First-principles data

1. triclinic CaVP2O7 in P-1, absolute temperature 300 K: r2SCAN+U frequency below which phonons contribute 50% of κL in 100 nm grains 101 1/cm, frequency below which phonons contribute 90% of κL in 100 nm grains 264 1/cm
2. monoclinic CaFeO2Cl in C2/m, absolute temperature 300 K: r2SCAN+U frequency below which phonons contribute 50% of κL in 100 nm grains 91 1/cm, frequency below which phonons contribute 90% of κL in 100 nm grains 281 1/cm
3. tetragonal gallium antimonate (GaSbO4) in I4_1md, absolute temperature 600 K: r²SCAN frequency below which phonons contribute 50% of κL in 100 nm grains 120 1/cm, frequency below which phonons contribute 90% of κL in 100 nm grains 277 1/cm
4. monoclinic TbMoO4F in P2_1/c, absolute temperature 300 K: r²SCAN frequency below which phonons contribute 50% of κL in 100 nm grains 55 1/cm, frequency below which phonons contribute 90% of κL in 100 nm grains 348 1/cm
5. trigonal MgBe2P2 in P-3m1, absolute temperature 600 K: r²SCAN frequency below which phonons contribute 50% of κL in 100 nm grains 157 1/cm, frequency below which phonons contribute 90% of κL in 100 nm grains 296 1/cm
6. triclinic NiV3O8 in P1, absolute temperature 600 K: r2SCAN+U frequency below which phonons contribute 50% of κL in 100 nm grains 79 1/cm, frequency below which phonons contribute 90% of κL in 100 nm grains 310 1/cm
7. orthorhombic CaGaB3O7 in Cmme, absolute temperature 300 K: r²SCAN frequency below which phonons contribute 50% of κL in 100 nm grains 159 1/cm, frequency below which phonons contribute 90% of κL in 100 nm grains 555 1/cm
8. rhombohedral RbYbO2 in R-3m, absolute temperature 300 K: r²SCAN frequency below which phonons contribute 50% of κL in 100 nm grains 94 1/cm, frequency below which phonons contribute 90% of κL in 100 nm grains 163 1/cm
9. tetragonal KAuSe2 in P4/mbm, absolute temperature 600 K: r2SCAN+rVV10 frequency below which phonons contribute 50% of κL in 100 nm grains 52 1/cm, frequency below which phonons contribute 90% of κL in 100 nm grains 86 1/cm
10. orthorhombic BaCuScSe3 in Cmcm, absolute temperature 300 K: r²SCAN frequency below which phonons contribute 50% of κL in 100 nm grains 56 1/cm, frequency below which phonons contribute 90% of κL in 100 nm grains 155 1/cm
11. orthorhombic ZrSnSe4 in Imm2, absolute temperature 600 K: r2SCAN+rVV10 frequency below which phonons contribute 50% of κL in 100 nm grains 43 1/cm, frequency below which phonons contribute 90% of κL in 100 nm grains 86 1/cm
12. CsGdCdTe3 in Cmcm, at 300 K: r2SCAN+rVV10 frequency below which phonons contribute 50% of κL in 100 nm grains 33 1/cm, frequency below which phonons contribute 90% of κL in 100 nm grains 80 1/cm
13. monoclinic Ni5O6 in C2/m, absolute temperature 600 K: r2SCAN+U frequency below which phonons contribute 50% of κL in 100 nm grains 105 1/cm, frequency below which phonons contribute 90% of κL in 100 nm grains 246 1/cm
14. Ca5Zr3F22 in P21212, at 300 K: r²SCAN frequency below which phonons contribute 50% of κL in 100 nm grains 52 1/cm, frequency below which phonons contribute 90% of κL in 100 nm grains 202 1/cm
15. melilite-type strontium zinc silicate, absolute temperature 300 K: r²SCAN frequency below which phonons contribute 50% of κL in 100 nm grains 60 1/cm, frequency below which phonons contribute 90% of κL in 100 nm grains 197 1/cm
16. hexagonal BABF (BaAl(BO3)F2) in P-62c, absolute temperature 300 K: r²SCAN frequency below which phonons contribute 50% of κL in 100 nm grains 80 1/cm, frequency below which phonons contribute 90% of κL in 100 nm grains 404 1/cm
17. monoclinic CrSn(PO4)2 in P2_1/m, absolute temperature 300 K: r2SCAN+U frequency below which phonons contribute 50% of κL in 100 nm grains 66 1/cm, frequency below which phonons contribute 90% of κL in 100 nm grains 172 1/cm
18. monoclinic KLiSi2O5 in P2_1, absolute temperature 300 K: r²SCAN frequency below which phonons contribute 50% of κL in 100 nm grains 127 1/cm, frequency below which phonons contribute 90% of κL in 100 nm grains 465 1/cm
19. Ba6TeSe5 in C2/m, at 300 K: r2SCAN+rVV10 frequency below which phonons contribute 50% of κL in 100 nm grains 54 1/cm, frequency below which phonons contribute 90% of κL in 100 nm grains 91 1/cm
20. orthorhombic MnAl2AsO8 in Cmmm, absolute temperature 300 K: r2SCAN+U frequency below which phonons contribute 50% of κL in 100 nm grains 172 1/cm, frequency below which phonons contribute 90% of κL in 100 nm grains 371 1/cm
21. rhombohedral CsHoS2 in R-3m, absolute temperature 300 K: r2SCAN+rVV10 frequency below which phonons contribute 50% of κL in 100 nm grains 59 1/cm, frequency below which phonons contribute 90% of κL in 100 nm grains 115 1/cm
22. Sr2ScAlO5 in Cmc21, at 300 K: r²SCAN frequency below which phonons contribute 50% of κL in 100 nm grains 105 1/cm, frequency below which phonons contribute 90% of κL in 100 nm grains 350 1/cm
23. β-hafnium nitride iodide, absolute temperature 300 K: r2SCAN+rVV10 frequency below which phonons contribute 50% of κL in 100 nm grains 84 1/cm, frequency below which phonons contribute 90% of κL in 100 nm grains 135 1/cm
24. orthorhombic MgTeO4 in Cmmm, absolute temperature 600 K: r²SCAN frequency below which phonons contribute 50% of κL in 100 nm grains 142 1/cm, frequency below which phonons contribute 90% of κL in 100 nm grains 388 1/cm
25. Ba2Mn2O5 in Pbam, at 600 K: r2SCAN+U frequency below which phonons contribute 50% of κL in 100 nm grains 74 1/cm, frequency below which phonons contribute 90% of κL in 100 nm grains 264 1/cm
26. MgCdO2 in Cm, at 600 K: r²SCAN frequency below which phonons contribute 50% of κL in 100 nm grains 76 1/cm, frequency below which phonons contribute 90% of κL in 100 nm grains 254 1/cm
27. trigonal Ba2SrTe3 in P-3m1, absolute temperature 600 K: r2SCAN+rVV10 frequency below which phonons contribute 50% of κL in 100 nm grains 54 1/cm, frequency below which phonons contribute 90% of κL in 100 nm grains 88 1/cm
28. Sc4BCl6 in Pbam, at 600 K: r²SCAN frequency below which phonons contribute 50% of κL in 100 nm grains 79 1/cm, frequency below which phonons contribute 90% of κL in 100 nm grains 183 1/cm
29. AuCrS4 in P2/m, at 300 K: r²SCAN frequency below which phonons contribute 50% of κL in 100 nm grains 93 1/cm, frequency below which phonons contribute 90% of κL in 100 nm grains 176 1/cm
30. rhombohedral K4HgAs2 in R-3m, absolute temperature 300 K: r2SCAN+rVV10 frequency below which phonons contribute 50% of κL in 100 nm grains 31 1/cm, frequency below which phonons contribute 90% of κL in 100 nm grains 90 1/cm
31. spinel ZnCr2S4 in Fd-3m, at 300 K: r²SCAN frequency below which phonons contribute 50% of κL in 100 nm grains 89 1/cm, frequency below which phonons contribute 90% of κL in 100 nm grains 197 1/cm
32. monoclinic La2AgP2O in C2/m, absolute temperature 600 K: r²SCAN frequency below which phonons contribute 50% of κL in 100 nm grains 53 1/cm, frequency below which phonons contribute 90% of κL in 100 nm grains 162 1/cm